Simulation summary

Formula  Space group  System  Functional  Remark  Magnetic moment per atom [μ_B/atom]
LaCo₂AsN  Cmcm, No. 63  (100) surface, film thickness 7.5 Å  HSE  -  0.80
Sr3Al8  Immm  -  r²SCAN  -  0.00
MoSbS4  P63/mmc  -  r²SCAN+rVV10  -  0.00
VO2F  P1  -  SCAN  -  0.00
tungsten oxydichloride (WOCl₂)  Immm, No. 71  -  r²SCAN+U+rVV10  -  0.00
Hf₂TiSi₂  P4/mbm, No. 127  -  r²SCAN  -  0.00
Zr₄Ti₂SnTcSe₁₆  C2/m, No. 12  -  r²SCAN+rVV10  the magnetic order is undecided  0.12
Mn₃Fe₄  C2/m, No. 12  (100) surface, film thickness 8.0 Å  HISS  -  3.26
TlMnIO₆  P312, No. 149  -  r²SCAN  -  0.00
CoGe₃  Cmce, No. 64  -  r²SCAN  -  0.00
TiW₄Cr  C2/m, No. 12  -  r²SCAN  -  0.00
Cr₂AlN  P6₃/mmc, No. 194  -  HSE  -  1.44
zinc blende tin carbide  -  -  r²SCAN  -  0.00
CoAu₂Ni₂  I4mm, No. 107  fixed CoPd₂Ni₂ cell  HSE  -  0.72
ordered In₀.₂Al₀.₈Sb  Imm2, No. 44  -  r²SCAN+rVV10  -  0.00
KNaUF₆  P-3, No. 147  -  r²SCAN+U  -  0.00
RuCoNi  Pmm2, No. 25  (010) surface, film thickness 12.5 Å  r²SCAN  -  0.92
Tl₂In₁₀SnGe₂Te₁₉  C2, No. 5  -  r²SCAN+rVV10  -  0.00
Ni3Rh3Al2  Pmmm  on the lattice of Pt3Rh3Al2  r²SCAN  -  0.37
MgCoSn  Pnma, No. 62  -  r²SCAN  -  0.00
VPd5  Cmmm  -  SOGGA  -  0.08
As4S5  P21/m  -  HSE06+D3  -  0.00
Ti₅Mn₄Rh  P4/mmm, No. 123  -  r²SCAN  -  0.00
Mn₂GaV₂Se₈  Imm2, No. 44  -  r²SCAN  -  0.85
BaBi₂O₆  P6₃/mcm, No. 193  -  HSE  -  0.00
SrEu₃Mg₄  P4/mmm, No. 123  -  HISS  -  2.84
YScMnNiIr  P2/c, No. 13  -  r²SCAN  -  0.00
Pb2HfTiO6  I4mm  -  r²SCAN  -  0.00
Fr₄RbP₄  Cm, No. 8  -  r²SCAN+rVV10  -  0.00
Mg15Ti  P-6m2  -  r²SCAN  -  0.00
Mg₃Si₂  R-3c, No. 167  -  r²SCAN  -  0.00
ordered AgIn₀.₅Al₀.₅O₂  C2/c, No. 15  -  r²SCAN  -  0.00